Computed values

B8 MgTe, electrons by HSE06 + spin-orbit coupling -> Seebeck coefficient at 300 K (doping 1e+18 per cm³) -390 μV/K, Seebeck coefficient at 300 K (doping 1e+19 per cm³) -201 μV/K, Seebeck coefficient at 300 K (doping 1e+20 per cm³) -62 μV/K
cinnabar-type HgSe, holes by HSE06 + spin-orbit coupling -> Seebeck coefficient at 300 K (doping 1e+18 per cm³) 621 μV/K, Seebeck coefficient at 300 K (doping 1e+19 per cm³) 423 μV/K, Seebeck coefficient at 300 K (doping 1e+20 per cm³) 226 μV/K, Seebeck coefficient at 300 K (doping 1e+21 per cm³) 61 μV/K
PdSeO4 (C2/c), electrons by HSE06 + spin-orbit coupling -> Seebeck coefficient at 300 K (doping 1e+18 per cm³) -747 μV/K, Seebeck coefficient at 300 K (doping 1e+19 per cm³) -549 μV/K, Seebeck coefficient at 300 K (doping 1e+20 per cm³) -353 μV/K, Seebeck coefficient at 300 K (doping 1e+21 per cm³) -168 μV/K
triclinic Sb₈Se₉S₃ (P1̄), electrons by HSE06 -> Seebeck coefficient at 300 K (doping 1e+18 per cm³) -495 μV/K, Seebeck coefficient at 300 K (doping 1e+19 per cm³) -299 μV/K, Seebeck coefficient at 300 K (doping 1e+20 per cm³) -123 μV/K, Seebeck coefficient at 300 K (doping 1e+21 per cm³) -21 μV/K
Bi3InSn2Se8 (C2/m), holes by r2SCAN + spin-orbit coupling (remark: The undoped crystal's own electrons and holes change the coefficient by 10 μV/K or more up to 10²⁰ per cm³ at 300 K, up to 10²⁰ at 600 K and up to 10²¹ at 900 K, and the second set's often at heavier doping and lower temperature too. Those values, of which some even have their sign reversed, hang on the gap, and on giving electrons and holes the same relaxation time. r2SCAN usually makes a gap too narrow. HSE06 gives these bands a gap of 0.08 eV) -> Seebeck coefficient at 300 K (doping 1e+18 per cm³) -59 μV/K, Seebeck coefficient at 300 K (doping 1e+20 per cm³) 141 μV/K, Seebeck coefficient at 300 K (doping 1e+21 per cm³) 34 μV/K
WMoO6 (Amm2), electrons by r2SCAN + spin-orbit coupling -> Seebeck coefficient at 300 K (doping 1e+18 per cm³) -508 μV/K, Seebeck coefficient at 300 K (doping 1e+19 per cm³) -322 μV/K, Seebeck coefficient at 300 K (doping 1e+20 per cm³) -184 μV/K, Seebeck coefficient at 300 K (doping 1e+21 per cm³) -50 μV/K
triclinic SnP₂O₇ (P1̄), holes by r2SCAN + spin-orbit coupling (remark: The holes are so heavy that they may hop rather than move in bands, which the calculation assumes) -> Seebeck coefficient at 300 K (doping 1e+18 per cm³) 739 μV/K, Seebeck coefficient at 300 K (doping 1e+19 per cm³) 541 μV/K, Seebeck coefficient at 300 K (doping 1e+20 per cm³) 345 μV/K, Seebeck coefficient at 300 K (doping 1e+21 per cm³) 164 μV/K
CuAu-ordered CuAlSe₂ (P4̄m2), electrons by r2SCAN + spin-orbit coupling -> Seebeck coefficient at 300 K (doping 1e+18 per cm³) -305 μV/K, Seebeck coefficient at 300 K (doping 1e+19 per cm³) -130 μV/K, Seebeck coefficient at 300 K (doping 1e+20 per cm³) -36 μV/K
tetragonal MgZnSnSe₄ (I4̄), holes by r2SCAN + spin-orbit coupling -> Seebeck coefficient at 300 K (doping 1e+18 per cm³) 503 μV/K, Seebeck coefficient at 300 K (doping 1e+19 per cm³) 315 μV/K, Seebeck coefficient at 300 K (doping 1e+20 per cm³) 165 μV/K, Seebeck coefficient at 300 K (doping 1e+21 per cm³) 65 μV/K
monoclinic Ba₂CaGa₂As₄ (C2/m), holes by r2SCAN + spin-orbit coupling (remark: The undoped crystal's own electrons and holes change the coefficient by 10 μV/K or more up to 10¹⁸ per cm³ at 300 K, up to 10²⁰ at 600 K and up to 10²⁰ at 900 K, and the second set's often at heavier doping and lower temperature too. Those values, of which some even have their sign reversed, hang on the gap, and on giving electrons and holes the same relaxation time. r2SCAN usually makes a gap too narrow. HSE06 gives these bands a gap of 0.52 eV) -> Seebeck coefficient at 300 K (doping 1e+18 per cm³) 290 μV/K, Seebeck coefficient at 300 K (doping 1e+19 per cm³) 375 μV/K, Seebeck coefficient at 300 K (doping 1e+20 per cm³) 195 μV/K, Seebeck coefficient at 300 K (doping 1e+21 per cm³) 53 μV/K
trigonal Mg₂Al₂S₅ (P3̄m1), holes by HSE06 + spin-orbit coupling -> Seebeck coefficient at 300 K (doping 1e+18 per cm³) 605 μV/K, Seebeck coefficient at 300 K (doping 1e+19 per cm³) 409 μV/K, Seebeck coefficient at 300 K (doping 1e+20 per cm³) 231 μV/K, Seebeck coefficient at 300 K (doping 1e+21 per cm³) 57 μV/K
HoSe2 (P4/nmm), holes by r2SCAN + spin-orbit coupling (remark: The undoped crystal's own electrons and holes change the coefficient by 10 μV/K or more up to 10²⁰ per cm³ at 300 K, up to 10²¹ at 600 K and up to 10²¹ at 900 K, and the second set's often at heavier doping and lower temperature too. Those values hang on the overlap, and on giving electrons and holes the same relaxation time. r2SCAN can close a real gap) -> Seebeck coefficient at 300 K (doping 1e+18 per cm³) 0 μV/K, Seebeck coefficient at 300 K (doping 1e+19 per cm³) 0 μV/K, Seebeck coefficient at 300 K (doping 1e+20 per cm³) 1 μV/K, Seebeck coefficient at 300 K (doping 1e+21 per cm³) -1 μV/K
monoclinic SiP₂O₇ (P2₁/c), electrons by HSE06 + spin-orbit coupling -> Seebeck coefficient at 300 K (doping 1e+18 per cm³) -402 μV/K, Seebeck coefficient at 300 K (doping 1e+19 per cm³) -212 μV/K, Seebeck coefficient at 300 K (doping 1e+20 per cm³) -68 μV/K
CaBiSbO6 (P-31c), holes by r2SCAN + spin-orbit coupling (remark: The holes are so heavy that they may hop rather than move in bands, which the calculation assumes) -> Seebeck coefficient at 300 K (doping 1e+18 per cm³) 738 μV/K, Seebeck coefficient at 300 K (doping 1e+19 per cm³) 540 μV/K, Seebeck coefficient at 300 K (doping 1e+20 per cm³) 343 μV/K, Seebeck coefficient at 300 K (doping 1e+21 per cm³) 160 μV/K
MgAlBO4 (Pnma), holes by r2SCAN + spin-orbit coupling -> Seebeck coefficient at 300 K (doping 1e+18 per cm³) 702 μV/K, Seebeck coefficient at 300 K (doping 1e+19 per cm³) 504 μV/K, Seebeck coefficient at 300 K (doping 1e+20 per cm³) 307 μV/K, Seebeck coefficient at 300 K (doping 1e+21 per cm³) 124 μV/K
Ba2NdNbO6 (Fm-3m), holes by r2SCAN + spin-orbit coupling -> Seebeck coefficient at 300 K (doping 1e+18 per cm³) 762 μV/K, Seebeck coefficient at 300 K (doping 1e+19 per cm³) 564 μV/K, Seebeck coefficient at 300 K (doping 1e+20 per cm³) 367 μV/K, Seebeck coefficient at 300 K (doping 1e+21 per cm³) 181 μV/K
YMgAl (P-62m), holes by r2SCAN + spin-orbit coupling (remark: The undoped crystal's own electrons and holes change the coefficient by 10 μV/K or more up to 10²¹ per cm³ at 300 K, up to 10²¹ at 600 K and up to 10²¹ at 900 K, and the second set's often at heavier doping and lower temperature too. Those values, of which some even have their sign reversed, hang on the overlap, and on giving electrons and holes the same relaxation time. r2SCAN can close a real gap. HSE06 gives these bands no gap) -> Seebeck coefficient at 300 K (doping 1e+18 per cm³) -17 μV/K, Seebeck coefficient at 300 K (doping 1e+19 per cm³) -17 μV/K, Seebeck coefficient at 300 K (doping 1e+20 per cm³) -16 μV/K, Seebeck coefficient at 300 K (doping 1e+21 per cm³) 18 μV/K
rhombohedral As₂Se₂S (R3m), electrons by r2SCAN + spin-orbit coupling (remark: The undoped crystal's own electrons and holes change the coefficient by 10 μV/K or more up to 10¹⁹ per cm³ at 900 K, and the second set's often at heavier doping and lower temperature too. Those values hang on the gap, and on giving electrons and holes the same relaxation time. r2SCAN usually makes a gap too narrow. HSE06 gives these bands a gap of 0.97 eV) -> Seebeck coefficient at 300 K (doping 1e+18 per cm³) -431 μV/K, Seebeck coefficient at 300 K (doping 1e+19 per cm³) -253 μV/K, Seebeck coefficient at 300 K (doping 1e+20 per cm³) -116 μV/K, Seebeck coefficient at 300 K (doping 1e+21 per cm³) -64 μV/K
trigonal RbGeIO₆ (P312), holes by HSE06 + spin-orbit coupling (remark: The holes are so heavy that they may hop rather than move in bands, which the calculation assumes) -> Seebeck coefficient at 300 K (doping 1e+18 per cm³) 858 μV/K, Seebeck coefficient at 300 K (doping 1e+19 per cm³) 660 μV/K, Seebeck coefficient at 300 K (doping 1e+20 per cm³) 461 μV/K, Seebeck coefficient at 300 K (doping 1e+21 per cm³) 262 μV/K
monoclinic Ag₂CdSiTe₃S (Cm), holes by r2SCAN + spin-orbit coupling (remark: The undoped crystal's own electrons and holes change the coefficient by 10 μV/K or more up to 10¹⁹ per cm³ at 900 K, and the second set's often at heavier doping and lower temperature too. Those values hang on the gap, and on giving electrons and holes the same relaxation time. r2SCAN usually makes a gap too narrow. HSE06 gives these bands a gap of 1.13 eV) -> Seebeck coefficient at 300 K (doping 1e+18 per cm³) 467 μV/K, Seebeck coefficient at 300 K (doping 1e+19 per cm³) 278 μV/K, Seebeck coefficient at 300 K (doping 1e+20 per cm³) 131 μV/K, Seebeck coefficient at 300 K (doping 1e+21 per cm³) 53 μV/K
monoclinic Ba₂LaTaO₆ (C2/m), electrons by HSE06 + spin-orbit coupling -> Seebeck coefficient at 300 K (doping 1e+18 per cm³) -578 μV/K, Seebeck coefficient at 300 K (doping 1e+19 per cm³) -380 μV/K, Seebeck coefficient at 300 K (doping 1e+20 per cm³) -190 μV/K, Seebeck coefficient at 300 K (doping 1e+21 per cm³) -66 μV/K
orthorhombic Y₂Mo₃O₁₂ (Pba2), electrons by HSE06 -> Seebeck coefficient at 300 K (doping 1e+18 per cm³) -589 μV/K, Seebeck coefficient at 300 K (doping 1e+19 per cm³) -392 μV/K, Seebeck coefficient at 300 K (doping 1e+20 per cm³) -201 μV/K, Seebeck coefficient at 300 K (doping 1e+21 per cm³) -49 μV/K
trigonal AgZnInF₆ (P3̄1c), holes by HSE06 + spin-orbit coupling (remark: The holes are so heavy that they may hop rather than move in bands, which the calculation assumes) -> Seebeck coefficient at 300 K (doping 1e+18 per cm³) 792 μV/K, Seebeck coefficient at 300 K (doping 1e+19 per cm³) 594 μV/K, Seebeck coefficient at 300 K (doping 1e+20 per cm³) 395 μV/K, Seebeck coefficient at 300 K (doping 1e+21 per cm³) 196 μV/K
cubic ZnIn2S4 (Fd-3m), electrons by HSE06 + spin-orbit coupling -> Seebeck coefficient at 300 K (doping 1e+18 per cm³) -256 μV/K, Seebeck coefficient at 300 K (doping 1e+19 per cm³) -97 μV/K, Seebeck coefficient at 300 K (doping 1e+20 per cm³) -64 μV/K
Cd3ZnTe4 (P-43m), electrons by HSE06 + spin-orbit coupling -> Seebeck coefficient at 300 K (doping 1e+18 per cm³) -209 μV/K, Seebeck coefficient at 300 K (doping 1e+19 per cm³) -69 μV/K
orthorhombic Rb₂TeSe₂ (Cmc2₁), electrons by HSE06 + spin-orbit coupling -> Seebeck coefficient at 300 K (doping 1e+18 per cm³) -508 μV/K, Seebeck coefficient at 300 K (doping 1e+19 per cm³) -311 μV/K, Seebeck coefficient at 300 K (doping 1e+20 per cm³) -124 μV/K, Seebeck coefficient at 300 K (doping 1e+21 per cm³) -19 μV/K
orthorhombic La₃BiO₇ (Cmcm), holes by r2SCAN + spin-orbit coupling -> Seebeck coefficient at 300 K (doping 1e+18 per cm³) 615 μV/K, Seebeck coefficient at 300 K (doping 1e+19 per cm³) 418 μV/K, Seebeck coefficient at 300 K (doping 1e+20 per cm³) 227 μV/K, Seebeck coefficient at 300 K (doping 1e+21 per cm³) 84 μV/K
monoclinic C₁₂H₂₂CaO₁₄ (C2), holes by r2SCAN + spin-orbit coupling (remark: The holes are so heavy that they may hop rather than move in bands, which the calculation assumes) -> Seebeck coefficient at 300 K (doping 1e+18 per cm³) 695 μV/K, Seebeck coefficient at 300 K (doping 1e+19 per cm³) 497 μV/K, Seebeck coefficient at 300 K (doping 1e+20 per cm³) 297 μV/K, Seebeck coefficient at 300 K (doping 1e+21 per cm³) 94 μV/K
monoclinic BiGaRh₂S₆ (P2₁/m), holes by r2SCAN + spin-orbit coupling (remark: The undoped crystal's own electrons and holes change the coefficient by 10 μV/K or more up to 10¹⁸ per cm³ at 600 K and up to 10¹⁹ at 900 K, and the second set's often at heavier doping and lower temperature too. Those values hang on the gap, and on giving electrons and holes the same relaxation time. r2SCAN usually makes a gap too narrow. HSE06 gives these bands a gap of 1.55 eV) -> Seebeck coefficient at 300 K (doping 1e+18 per cm³) 548 μV/K, Seebeck coefficient at 300 K (doping 1e+19 per cm³) 350 μV/K, Seebeck coefficient at 300 K (doping 1e+20 per cm³) 161 μV/K, Seebeck coefficient at 300 K (doping 1e+21 per cm³) 35 μV/K
Sr2CaV2O8 (R-3m), holes by HSE06 + spin-orbit coupling -> Seebeck coefficient at 300 K (doping 1e+18 per cm³) 685 μV/K, Seebeck coefficient at 300 K (doping 1e+19 per cm³) 487 μV/K, Seebeck coefficient at 300 K (doping 1e+20 per cm³) 296 μV/K, Seebeck coefficient at 300 K (doping 1e+21 per cm³) 149 μV/K
monoclinic LaY₇O₁₂ (C2/c), holes by HSE06 + spin-orbit coupling -> Seebeck coefficient at 300 K (doping 1e+18 per cm³) 742 μV/K, Seebeck coefficient at 300 K (doping 1e+19 per cm³) 544 μV/K, Seebeck coefficient at 300 K (doping 1e+20 per cm³) 347 μV/K, Seebeck coefficient at 300 K (doping 1e+21 per cm³) 156 μV/K
low quartz (SiO₂), holes by HSE06 + spin-orbit coupling -> Seebeck coefficient at 300 K (doping 1e+18 per cm³) 804 μV/K, Seebeck coefficient at 300 K (doping 1e+19 per cm³) 605 μV/K, Seebeck coefficient at 300 K (doping 1e+20 per cm³) 408 μV/K, Seebeck coefficient at 300 K (doping 1e+21 per cm³) 215 μV/K